Calculated properties

Calculations on a neutral Si vacancy (site 2 of 3) in Sn3Ge2Si3 [P3m1] (32-atom cell) with HSE yield a calculated gap between filled and empty levels of 0.000 eV.

Calculations on substitutional iridium on the nickel site in O1-NiO₂ (1 out of 9) with HSE06+D3(BJ) yield a calculated gap between filled and empty levels of 1.020 eV, a net spin moment of the cell of 1 μB and a largest spin moment on one atom of 0.714 μB.

Calculations on substitutional bismuth on the tellurium site (site 1 of 3) in Ca₆SeTe₅ [C2/m, no. 12] (1 out of 20) with SOGGA11-X yield a calculated gap between filled and empty levels of 2.178 eV, a net spin moment of the cell of 1 μB and a largest spin moment on one atom of 0.354 μB.

With evGW0@r²SCAN, we obtain for a neutral vacancy on the oxygen sublattice in SrHfO₃ [R-3, no. 148] (30-atom simulation cell) a calculated gap between filled and empty levels of 3.133 eV.

Calculations on Sn substituting for Sb (site 2 of 2) in Al5As2Sb3 [Cm] (1 in 9) with HSE yield a calculated gap between filled and empty levels of 0.000 eV.

With LDA, we obtain for In₂GaP₂As [Pm, no. 6] a calculated gap between filled and empty levels of 0.150 eV.

With GGA-PBEsol, we obtain for InGa₇As₂Sb₆ [P1, no. 1] a calculated gap between filled and empty levels of 0.042 eV.

With GGA-PBEsol, we obtain for substitutional zirconium on the indium site in zinc-blende InSb [F-43m, no. 216] (1 out of 16) a calculated gap between filled and empty levels of 0.000 eV.

Calculations on substitutional lead on the antimony site in In₃SbTe₆ [P2₁/m, no. 11] (1 out of 4) with HSE06+D3(BJ) yield a calculated gap between filled and empty levels of 0.000 eV.

With AM05, we obtain for CuHg₂GaSe₄ [I-4, no. 82] a calculated gap between filled and empty levels of 0.000 eV.

With DSH, we obtain for a neutral S-on-Cu antisite in Ba2ThCu2S5 [C2/m] (30-atom cell) a calculated gap between filled and empty levels of 1.838 eV, a net spin moment of the cell of 1 μB and a largest spin moment on one atom of 0.777 μB.

With HSE, we obtain for Sb substituting for Sn in Cd3SnTe4 [I-42m] (1 in 4) a calculated gap between filled and empty levels of 0.000 eV.

With PBE0, we obtain for Co substituting for Bi in Bi2Si3O9 [P63/m] (1 in 4) a calculated gap between filled and empty levels of 3.291 eV, a net spin moment of the cell of 4 μB and a largest spin moment on one atom of 3.092 μB.

With r²SCAN+rVV10+SOC, we obtain for substitutional gallium on the tin site in BaIn₂Ir₄Sn₄ [I-42m, no. 121] (1 out of 12) a calculated gap between filled and empty levels of 0.000 eV.

With GFN1-xTB (tight binding), we obtain for SnPt₃S₄Se₄ [P3m1, no. 156] a calculated gap between filled and empty levels of 0.059 eV.

With HSE, we obtain for substitutional tellurium on the phosphorus site (9-fold site) in TiIrP [P31m, no. 157] (1 out of 9) a calculated gap between filled and empty levels of 0.000 eV.